Simulation summary

Crystal & Space group & Method & Unit cell volume [Å³] & Number of atoms in the cell \\
\hline
YAlO$_2$S & P4mm, tetragonal & LAK & 74.27 & 5 \\